| Formula | Space group | System | Method | Density of states within about 0.4 eV of the Fermi energy [states/eV per atom] |
|---|---|---|---|---|
| VMo5Ge2 | No. 115 | neutral Ge-on-Mo antisite defect (Ge_Mo) (next to 2 V), 32-atom host supercell | r²SCAN+D3(BJ) | 0.527 |
| Sb8Te3 | No. 12 | neutral native Sb interstitial (Sb_i), 33-atom host supercell | HSEsol | 0.232 |